## ZnS$_{0.6875}$Te$_{0.3125}$/GaAs heterostructure, strained to GaAs (110)
HSE06 + SOC results
remark: this method failed a lab check: barrier for electrons
CBO (GaAs − ZnS$_{0.6875}$Te$_{0.3125}$): -0.083 eV

## GaAs0.4375P0.5625/In0.0625Al0.9375As0.0625P0.9375 on In0.0625Al0.9375P(001)
HSE06 + SOC results
CBO (In$_{0.0625}$Al$_{0.9375}$As$_{0.0625}$P$_{0.9375}$ − GaAs$_{0.4375}$P$_{0.5625}$): -0.562 eV
VBO (GaAs$_{0.4375}$P$_{0.5625}$ − In$_{0.0625}$Al$_{0.9375}$As$_{0.0625}$P$_{0.9375}$): 0.793 eV
computed energy gap of GaAs$_{0.4375}$P$_{0.5625}$: 1.97 eV
computed energy gap of In$_{0.0625}$Al$_{0.9375}$As$_{0.0625}$P$_{0.9375}$: 2.20 eV

## GaAs$_{0.1875}$Sb$_{0.8125}$/In$_{0.25}$Al$_{0.1875}$Ga$_{0.5625}$As$_{0.25}$P$_{0.5}$Sb$_{0.25}$ heterostructure, strained to InP (001)
HSE06 + SOC results
CBO (In$_{0.25}$Al$_{0.1875}$Ga$_{0.5625}$As$_{0.25}$P$_{0.5}$Sb$_{0.25}$ − GaAs$_{0.1875}$Sb$_{0.8125}$): -0.054 eV
VBO (GaAs$_{0.1875}$Sb$_{0.8125}$ − In$_{0.25}$Al$_{0.1875}$Ga$_{0.5625}$As$_{0.25}$P$_{0.5}$Sb$_{0.25}$): 0.575 eV
computed energy gap of GaAs$_{0.1875}$Sb$_{0.8125}$: 0.630 eV
computed energy gap of In$_{0.25}$Al$_{0.1875}$Ga$_{0.5625}$As$_{0.25}$P$_{0.5}$Sb$_{0.25}$: 1.150 eV

## Ba$_{0.5}$Ca$_{0.5}$GeO$_3$/SrHf$_{0.5}$Ti$_{0.5}$O$_3$ heterostructure, strained to SrTiO$_3$ (001)
a dielectric-dependent hybrid + SOC results
remark: this method failed a lab check: barrier for electrons
CBO (SrHf$_{0.5}$Ti$_{0.5}$O$_3$ − Ba$_{0.5}$Ca$_{0.5}$GeO$_3$): 2.468 eV

## Al0.5Ga0.5Sb/GaSb on GaSb(001)
HSE06 + SOC results
CBO (GaSb − Al$_{0.5}$Ga$_{0.5}$Sb): -0.378 eV
VBO (Al$_{0.5}$Ga$_{0.5}$Sb − GaSb): -0.217 eV
computed energy gap of Al$_{0.5}$Ga$_{0.5}$Sb: 1.18 eV
computed energy gap of GaSb: 0.589 eV

## In0.75Ga0.25As0.4375P0.5625/In0.4375Al0.3125Ga0.25As0.25P0.75 on GaAs(001)
HSE06 + SOC results
CBO (In$_{0.4375}$Al$_{0.3125}$Ga$_{0.25}$As$_{0.25}$P$_{0.75}$ − In$_{0.75}$Ga$_{0.25}$As$_{0.4375}$P$_{0.5625}$): 0.592 eV
VBO (In$_{0.75}$Ga$_{0.25}$As$_{0.4375}$P$_{0.5625}$ − In$_{0.4375}$Al$_{0.3125}$Ga$_{0.25}$As$_{0.25}$P$_{0.75}$): 0.385 eV
computed energy gap of In$_{0.75}$Ga$_{0.25}$As$_{0.4375}$P$_{0.5625}$: 1.081 eV
computed energy gap of In$_{0.4375}$Al$_{0.3125}$Ga$_{0.25}$As$_{0.25}$P$_{0.75}$: 2.057 eV

## GaAs$_{0.3125}$Sb$_{0.6875}$/GaSb heterostructure, strained to GaSb (001)
HSE06 + SOC results
CBO (GaSb − GaAs$_{0.3125}$Sb$_{0.6875}$): 0.321 eV
VBO (GaAs$_{0.3125}$Sb$_{0.6875}$ − GaSb): -0.032 eV
computed energy gap of GaAs$_{0.3125}$Sb$_{0.6875}$: 0.300 eV
computed energy gap of GaSb: 0.589 eV

## In$_{0.6875}$Ga$_{0.3125}$As/InAs$_{0.6875}$P$_{0.3125}$ heterostructure, strained to InP (001)
HSE06 + SOC results
CBO (InAs$_{0.6875}$P$_{0.3125}$ − In$_{0.6875}$Ga$_{0.3125}$As): 0.085 eV
VBO (In$_{0.6875}$Ga$_{0.3125}$As − InAs$_{0.6875}$P$_{0.3125}$): 0.069 eV
computed energy gap of In$_{0.6875}$Ga$_{0.3125}$As: 0.477 eV
computed energy gap of InAs$_{0.6875}$P$_{0.3125}$: 0.631 eV

## Si$_{0.71875}$Ge$_{0.21875}$Sn$_{0.0625}$/Si$_{0.5}$Ge$_{0.5}$ heterostructure, strained to Si$_{0.25}$Ge$_{0.75}$ (001)
HSE06 + SOC results
CBO (Si$_{0.5}$Ge$_{0.5}$ − Si$_{0.71875}$Ge$_{0.21875}$Sn$_{0.0625}$): 0.115 eV
VBO (Si$_{0.71875}$Ge$_{0.21875}$Sn$_{0.0625}$ − Si$_{0.5}$Ge$_{0.5}$): -0.082 eV
computed energy gap of Si$_{0.71875}$Ge$_{0.21875}$Sn$_{0.0625}$: 0.793 eV
computed energy gap of Si$_{0.5}$Ge$_{0.5}$: 0.826 eV

## Al$_{0.875}$Ga$_{0.125}$Sb/In$_{0.875}$Al$_{0.125}$As$_{0.875}$Sb$_{0.125}$ heterostructure, strained to Al$_{0.875}$Ga$_{0.125}$Sb (001)
HSE06 + SOC results
CBO (In$_{0.875}$Al$_{0.125}$As$_{0.875}$Sb$_{0.125}$ − Al$_{0.875}$Ga$_{0.125}$Sb): -1.29 eV
VBO (Al$_{0.875}$Ga$_{0.125}$Sb − In$_{0.875}$Al$_{0.125}$As$_{0.875}$Sb$_{0.125}$): 0.102 eV
computed energy gap of Al$_{0.875}$Ga$_{0.125}$Sb: 1.47 eV
computed energy gap of In$_{0.875}$Al$_{0.125}$As$_{0.875}$Sb$_{0.125}$: 0.281 eV

## AlSb/AlAs$_{0.3125}$Sb$_{0.6875}$ heterostructure, strained to InAs (110)
HSE06 + SOC results
CBO (AlAs$_{0.3125}$Sb$_{0.6875}$ − AlSb): -0.056 eV
VBO (AlSb − AlAs$_{0.3125}$Sb$_{0.6875}$): 0.176 eV
computed energy gap of AlSb: 1.362 eV
computed energy gap of AlAs$_{0.3125}$Sb$_{0.6875}$: 1.482 eV

## SrHfO$_3$/BiScO$_3$ heterostructure, strained to KNbO$_3$ (001)
a dielectric-dependent hybrid + SOC results
remark: this method failed a lab check: barrier for electrons
CBO (BiScO$_3$ − SrHfO$_3$): -1.465 eV

## Na$_{0.5}$Ag$_{0.5}$SbO$_3$/LaAlO$_3$ heterostructure, strained to LaAlO$_3$ (001)
a dielectric-dependent hybrid + SOC results
remark: this method failed a lab check: barrier for electrons
CBO (LaAlO$_3$ − Na$_{0.5}$Ag$_{0.5}$SbO$_3$): 3.224 eV

## Si/Si0.09375Ge0.90625 on Si0.6875Ge0.3125(001)
HSE06 + SOC results
CBO (Si$_{0.09375}$Ge$_{0.90625}$ − Si): 0.540 eV
VBO (Si − Si$_{0.09375}$Ge$_{0.90625}$): -0.792 eV
computed energy gap of Si: 0.918 eV
computed energy gap of Si$_{0.09375}$Ge$_{0.90625}$: 0.665 eV

## LaGa0.75Sc0.25O3/Ba0.5Sr0.5TiO3 on SrTiO3(001)
a dielectric-dependent hybrid + SOC results
remark: this method failed a lab check: barrier for electrons
CBO (Ba$_{0.5}$Sr$_{0.5}$TiO$_3$ − LaGa$_{0.75}$Sc$_{0.25}$O$_3$): -2.923 eV

## β-Al$_{0.25}$Ga$_{1.75}$O$_3$/β-Al$_{1.5}$In$_{0.5}$O$_3$ heterostructure, strained to β-Al$_{0.75}$In$_{0.5}$Ga$_{0.75}$O$_3$ (001)
a dielectric-dependent hybrid + SOC results
CBO (β-Al$_{1.5}$In$_{0.5}$O$_3$ − β-Al$_{0.25}$Ga$_{1.75}$O$_3$): 0.644 eV
computed energy gap of β-Al$_{0.25}$Ga$_{1.75}$O$_3$: 4.95 eV
computed energy gap of β-Al$_{1.5}$In$_{0.5}$O$_3$: 5.99 eV

## Sr$_{0.5}$Pb$_{0.5}$SnO$_3$/LaInO$_3$ heterostructure, strained to LaInO$_3$ (001)
a dielectric-dependent hybrid + SOC results
remark: this method failed a lab check: barrier for electrons
CBO (LaInO$_3$ − Sr$_{0.5}$Pb$_{0.5}$SnO$_3$): 1.305 eV

## ZnS0.125Se0.875/MgS on GaAs(001)
HSE06 + SOC results
CBO (MgS − ZnS$_{0.125}$Se$_{0.875}$): 0.571 eV
VBO (ZnS$_{0.125}$Se$_{0.875}$ − MgS): 1.602 eV
computed energy gap of ZnS$_{0.125}$Se$_{0.875}$: 2.362 eV
computed energy gap of MgS: 4.534 eV

## ZnS$_{0.5}$Te$_{0.5}$/In$_{0.25}$Al$_{0.75}$P heterostructure, strained to GaAs$_{0.71}$P$_{0.29}$ (110)
HSE06 + SOC results
remark: this method failed a lab check: barrier for electrons
CBO (In$_{0.25}$Al$_{0.75}$P − ZnS$_{0.5}$Te$_{0.5}$): -0.390 eV

## In$_{0.1875}$Al$_{0.125}$Ga$_{0.6875}$Sb/Al$_{0.9375}$Ga$_{0.0625}$Sb heterostructure, strained to InAs$_{0.5}$Sb$_{0.5}$ (001)
HSE06 + SOC results
CBO (Al$_{0.9375}$Ga$_{0.0625}$Sb − In$_{0.1875}$Al$_{0.125}$Ga$_{0.6875}$Sb): 0.521 eV
VBO (In$_{0.1875}$Al$_{0.125}$Ga$_{0.6875}$Sb − Al$_{0.9375}$Ga$_{0.0625}$Sb): 0.365 eV
computed energy gap of In$_{0.1875}$Al$_{0.125}$Ga$_{0.6875}$Sb: 0.325 eV
computed energy gap of Al$_{0.9375}$Ga$_{0.0625}$Sb: 1.211 eV

## GaAs/In$_{0.0625}$Ga$_{0.9375}$As$_{0.75}$P$_{0.25}$ heterostructure, strained to GaAs (001)
HSE06 + SOC results
CBO (In$_{0.0625}$Ga$_{0.9375}$As$_{0.75}$P$_{0.25}$ − GaAs): 0.0507 eV
VBO (GaAs − In$_{0.0625}$Ga$_{0.9375}$As$_{0.75}$P$_{0.25}$): 0.0747 eV
computed energy gap of GaAs: 1.30 eV
computed energy gap of In$_{0.0625}$Ga$_{0.9375}$As$_{0.75}$P$_{0.25}$: 1.43 eV

## Al$_{0.75}$Ga$_{0.25}$As$_{0.625}$P$_{0.375}$/Al$_{0.1875}$Ga$_{0.8125}$As heterostructure, strained to GaAs$_{0.625}$P$_{0.375}$ (001)
HSE06 + SOC results
CBO (Al$_{0.1875}$Ga$_{0.8125}$As − Al$_{0.75}$Ga$_{0.25}$As$_{0.625}$P$_{0.375}$): 0.165 eV
VBO (Al$_{0.75}$Ga$_{0.25}$As$_{0.625}$P$_{0.375}$ − Al$_{0.1875}$Ga$_{0.8125}$As): -0.553 eV
computed energy gap of Al$_{0.75}$Ga$_{0.25}$As$_{0.625}$P$_{0.375}$: 2.00 eV
computed energy gap of Al$_{0.1875}$Ga$_{0.8125}$As: 1.61 eV

## In$_{0.1875}$Al$_{0.8125}$As/In$_{0.4375}$Al$_{0.5625}$As heterostructure, strained to InP (110)
HSE06 + SOC results
CBO (In$_{0.4375}$Al$_{0.5625}$As − In$_{0.1875}$Al$_{0.8125}$As): -0.234 eV
VBO (In$_{0.1875}$Al$_{0.8125}$As − In$_{0.4375}$Al$_{0.5625}$As): -0.053 eV
computed energy gap of In$_{0.1875}$Al$_{0.8125}$As: 1.784 eV
computed energy gap of In$_{0.4375}$Al$_{0.5625}$As: 1.497 eV

## In0.5Ga0.5As/In0.5Al0.5As on In0.5Ga0.5As(001)
HSE06 + SOC results
CBO (In$_{0.5}$Al$_{0.5}$As − In$_{0.5}$Ga$_{0.5}$As): 0.500 eV
VBO (In$_{0.5}$Ga$_{0.5}$As − In$_{0.5}$Al$_{0.5}$As): 0.267 eV
computed energy gap of In$_{0.5}$Ga$_{0.5}$As: 0.681 eV
computed energy gap of In$_{0.5}$Al$_{0.5}$As: 1.45 eV